Calculated properties

At the DFT (LDA) level, Mo1 Se1 Te1 (space group Cm, no. 8) shows a volume of the conventional unit cell (24 atoms) of 536.0 Å³ and a volume per atom of 22.33 Å³.
According to r²SCAN+rVV10, KInAl2Cl8 (space group R-3) has a volume of the conventional unit cell (hexagonal axes, 36 atoms) of 1011 Å³.
According to PET-OMAD-S (machine-learned potential), Y2GaAl (space group P4/mmm) has a volume of the conventional unit cell (4 atoms) of 89.09 Å³.
At the DFT (r2SCAN) level, Nb3 Ru1 Zr1 (space group R3m, no. 160) shows a volume of the conventional unit cell (hexagonal axes) of 263.7 Å³ and a number of atoms in the cell of 15.
According to DFT (LDA), Au3 S4 Zr1 (space group P-43m, no. 215) has a volume of the conventional unit cell (Z = 1) of 196.6 Å³.
According to PBE+D3(BJ), Au1 C1 K5 Se1 (space group R3m, no. 160) has a volume of the conventional unit cell (hexagonal axes) of 886.6 Å³, a number of atoms in the cell of 24 and a volume per atom of 36.94 Å³.
According to DFT (r2SCAN), Ge2 Mg4 Pd1 Pt1 (space group P-6m2, no. 187) has a volume of the conventional unit cell of 141.6 Å³ and a number of atoms in the cell of 8.
According to DFT-PBEsol, Ca2 In2 Mg3 (space group P-1, no. 2) has a volume of the conventional unit cell of 185.5 Å³, a number of formula units Z of 1 and a volume per atom of 26.51 Å³.